{"formula": "C54 TiGe2", "sg": "Fddd", "xc": "DFT-PBEsol", "cell volume [Å³]": 371.7, "number of atoms in the cell": 24, "volume per atom [Å³]": 15.49}
{"formula": "monoclinic InSn", "sg": "P2_1/m, #11", "xc": "PET-OMat-S (machine-learned potential)", "remark": "doubtful: it relaxed to a cell whose proportions differ from the given one's by over 8%", "cell volume V (4 atoms) [Å³]": 111.9, "volume per atom [Å³]": 27.97}
{"formula": "SrCdAl3", "sg": "I-4m2", "xc": "DFT-r2SCAN", "unit cell volume (10 atoms) [Å³]": 230.5}
{"formula": "orthorhombic Lu2O3 (lutetia)", "sg": "Cmcm, #63", "xc": "DFT-r2SCAN", "cell volume (20 atoms) [Å³]": 252.8, "volume per atom [Å³]": 12.64}
{"formula": "rhombohedral Cd3HgS2Se2", "sg": "R3m, #160", "xc": "r2SCANh", "unit cell volume (hexagonal axes, 24 atoms) [Å³]": 650.0}
{"formula": "ScInAl2N4", "sg": "P4/mmm", "xc": "SCAN+rVV10", "cell volume (8 atoms) [Å³]": 82.78}
{"formula": "RbLiIrF6", "sg": "P312", "xc": "DFT-r2SCAN", "unit cell volume (Z = 1) [Å³]": 148.2}
{"formula": "trigonal NaCuNb2S4", "sg": "P3m1, #156", "xc": "DFT-r2SCAN", "conventional cell volume [Å³]": 136.8, "number of formula units Z": 1, "volume per atom [Å³]": 17.10}
{"formula": "tetragonal SrCaGaTaO6", "sg": "I-4, #82", "xc": "DFT-PBEsol", "unit cell volume [Å³]": 237.3, "number of formula units Z": 2, "volume per atom [Å³]": 11.86}
{"formula": "InAuS", "sg": "Cmme", "xc": "DFT (LDA)", "unit cell volume [Å³]": 315.3, "number of formula units Z": 4}
{"formula": "orthorhombic PbSn3O8", "sg": "Cmmm, #65", "xc": "DFT-PBEsol", "unit-cell volume [Å³]": 304.2, "number of atoms in the cell": 24}
{"formula": "monoclinic Sc2Te3 (scandium(III) telluride)", "sg": "C2/c, #15", "xc": "BEEF-vdW", "unit-cell volume (Z = 4) [Å³]": 616.7, "volume per atom [Å³]": 30.84}